1. NbZn4 [Imma]: r2SCAN mean interband ε2 from 800 to 2500 nm 29